Q: What does r2SCAN+rVV10 give for HfZnN2 [P3m1]?
A: The largest acousto-optic figure of merit for longitudinal sound is 3.34 10⁻¹⁵ s³/kg, the largest Brillouin figure n⁷p²/ρv is 70.9 10⁻⁹ m² s/kg, the change of the mean refractive index with pressure is -1.16 10⁻³ per GPa and the largest stress-optic coefficient is 8.50 per TPa.

Task: estimate the r2SCAN+rVV10 result for Mg2CaAs2 [P-3m1].
Answer: largest acousto-optic figure of merit for longitudinal sound 4.07 10⁻¹⁵ s³/kg, largest Brillouin figure n⁷p²/ρv 64.0 10⁻⁹ m² s/kg, change of the mean refractive index with pressure -0.75 10⁻³ per GPa and largest stress-optic coefficient 11.56 per TPa